Computed values

NiPtIr12 (space group P-1); GFN1-xTB (tight binding); volume: 15 Å³ per atom
Ni$_{5}$Cu$_{3}$In$_{4}$ (space group P3m1), gold-on-copper substitution (next to 5 In and 9 Ni), on 1 of 9 sublattice sites; r2SCAN+rVV10; substitution energy: 0.2 eV
NbCo$_{4}$Ru (space group F-43m); DFT-r2SCAN; colour CIELAB (L*): 82; colour CIELAB (a*): -4; colour CIELAB (b*): 4; colour CIELAB (C*): 6
alpha-GeTe; r2SCAN+D4; barrier to sliding: 13.29 meV/Å²
MgGa$_{2}$TiO$_{6}$ (space group R3), holes; r2SCAN+SOC; Seebeck coefficient at 900 K (doping 1e+18 per cm³): 891 μV/K; Seebeck coefficient at 900 K (doping 1e+19 per cm³): 693 μV/K; Seebeck coefficient at 900 K (doping 1e+20 per cm³): 494 μV/K; Seebeck coefficient at 900 K (doping 1e+21 per cm³): 297 μV/K
LiZrPdGa (space group F-43m); DFT-r2SCAN; energy above hull: 0.0 meV/atom; cohesive energy: 4.22 eV/atom; density: 7.28 g/cm³
PaSc3Os4 (space group P4/mmm), (113) surface; DFT-r2SCAN; work function: 3.8 eV
Pt$_{5}$NiP (space group P4/mmm); PBEsol+DMFT (remark: not the ground state); largest lasting moment of a d shell in the paramagnet: 0.570 μB; largest instantaneous moment of a d shell: 1.070 μB